Simulation summary

| Crystal | Symmetry | Functional | Energy above hull [meV/atom] | Cohesive energy [eV/atom] | Density [g/cm³] | Formation energy with spin-orbit coupling [eV/atom] |
|---|---|---|---|---|---|---|
| Pb2AuUS5 | Cmc21 | r2SCAN+rVV10 | 53 | 4.36 | 7.71 | -0.824 |